Simulation summary

| Formula | Symmetry | Functional | Result |
|---|---|---|---|
| CoAsO₄ | Imma | r²SCAN+U shifted to the HSE06 gap | refractive index at long wavelengths 2.09; electronic permittivity 4.38; refractive index at 589 nm 2.15; birefringence at long wavelengths 0.049; birefringence at 589 nm 0.063; Abbe number 26 |
| LiCuFeO₄ | Imma | r²SCAN+U shifted to the HSE06 gap | refractive index at long wavelengths 2.45; electronic permittivity 5.99; refractive index at 589 nm 2.71; birefringence at long wavelengths 0.692; birefringence at 589 nm 0.819; onset of direct absorption at 1 per μm 2.50 eV |
| RuAsP | Pmn21 | r²SCAN shifted to the HSE06 gap | refractive index at long wavelengths 4.02; electronic permittivity 16.2; refractive index at 589 nm 5.15; birefringence at long wavelengths 0.416; birefringence at 589 nm 0.938; onset of direct absorption at 1 per μm 1.69 eV |
| LaPS₄ | P2₁/m | r²SCAN+rVV10 shifted to the HSE06 gap | refractive index at long wavelengths 2.38; electronic permittivity 5.67; refractive index at 589 nm 2.51; birefringence at long wavelengths 0.196; birefringence at 589 nm 0.231; onset of direct absorption at 1 per μm 3.11 eV |
| ZrSe₂ | P6₃mc | r²SCAN+rVV10 shifted to the HSE06 gap | refractive index at long wavelengths 3.17; electronic permittivity 10.0; refractive index at 589 nm 4.24; birefringence at long wavelengths 0.587; birefringence at 589 nm 1.171; onset of direct absorption at 1 per μm 1.83 eV |
| C₁₈H₁₀Cl₂N₂O | P-1 | r²SCAN+rVV10 shifted to the HSE06 gap | refractive index at long wavelengths 1.81; electronic permittivity 3.27; refractive index at 589 nm 1.86; birefringence at long wavelengths 0.225; birefringence at 589 nm 0.244; Abbe number 20 |
| CaCrF4 | I4/mcm | r²SCAN+U shifted to the HSE06 gap | refractive index at long wavelengths 1.50; electronic permittivity 2.26; refractive index at 589 nm 1.51; birefringence at long wavelengths 0.004; birefringence at 589 nm 0.005; Abbe number 80 |
| Ba₃BeZr₆Cl₁₈ | R-3c | r²SCAN+rVV10 shifted to the HSE06 gap | refractive index at long wavelengths 2.30; electronic permittivity 5.28; refractive index at 589 nm 2.42; birefringence at long wavelengths 0.034; birefringence at 589 nm 0.027; onset of direct absorption at 1 per μm 1.73 eV |
| Ca3PdAs2 | Pnma | r²SCAN shifted to the HSE06 gap | refractive index at long wavelengths 3.39; electronic permittivity 11.5; refractive index at 589 nm 3.57; birefringence at long wavelengths 0.243; birefringence at 589 nm 0.399; onset of direct absorption at 1 per μm 0.70 eV |
| Rb₆UMo₄O₁₈ | C2/c | r²SCAN shifted to the HSE06 gap | refractive index at long wavelengths 1.76; electronic permittivity 3.11; refractive index at 589 nm 1.79; birefringence at long wavelengths 0.019; birefringence at 589 nm 0.019; Abbe number 38 |
| K₃Na₂TiF₉ | P-3m1 | r²SCAN shifted to the HSE06 gap | refractive index at long wavelengths 1.44; electronic permittivity 2.07; refractive index at 589 nm 1.45; birefringence at long wavelengths 0.009; birefringence at 589 nm 0.010; Abbe number 61 |
| Mg₂InNpO₆ | R3 | r²SCAN shifted to the HSE06 gap | refractive index at long wavelengths 1.96; electronic permittivity 3.85; refractive index at 589 nm 2.00; birefringence at long wavelengths 0.021; birefringence at 589 nm 0.023; Abbe number 28 |
| K₆SrO₄ | P6₃mc | r²SCAN shifted to the HSE06 gap | refractive index at long wavelengths 1.70; electronic permittivity 2.89; refractive index at 589 nm 1.74; birefringence at long wavelengths 0.003; birefringence at 589 nm 0.004; Abbe number 21 |
| YAuTe₂ | R3m | r²SCAN+rVV10 shifted to the HSE06 gap | refractive index at long wavelengths 3.24; electronic permittivity 10.5; refractive index at 589 nm 3.98; birefringence at long wavelengths 0.209; birefringence at 589 nm 0.544; onset of direct absorption at 1 per μm 1.19 eV |
| ThIBr₃ | C2/m | r²SCAN+rVV10 shifted to the HSE06 gap | refractive index at long wavelengths 1.99; electronic permittivity 3.97; refractive index at 589 nm 2.06; birefringence at long wavelengths 0.068; birefringence at 589 nm 0.081; Abbe number 20 |
| K₆Br₃Cl₂F | C2/m | r²SCAN+rVV10 shifted to the HSE06 gap | refractive index at long wavelengths 1.58; electronic permittivity 2.48; refractive index at 589 nm 1.59; birefringence at long wavelengths 0.004; birefringence at 589 nm 0.004; Abbe number 44 |
| SiSeS | Ima2 | r²SCAN+rVV10 shifted to the HSE06 gap | refractive index at long wavelengths 2.17; electronic permittivity 4.72; refractive index at 589 nm 2.25; birefringence at long wavelengths 0.220; birefringence at 589 nm 0.239; Abbe number 21 |
| Rb₃Ce₂TbS₆ | C2/m | r²SCAN+rVV10 shifted to the HSE06 gap | refractive index at long wavelengths 2.00; electronic permittivity 3.99; refractive index at 589 nm 2.05; birefringence at long wavelengths 0.087; birefringence at 589 nm 0.102; Abbe number 23 |
| LaCuO₃ | P2₁/c | r²SCAN shifted to the HSE06 gap | refractive index at long wavelengths 2.23; electronic permittivity 4.96; refractive index at 589 nm 2.42; birefringence at long wavelengths 0.375; birefringence at 589 nm 0.483; onset of direct absorption at 1 per μm 2.70 eV |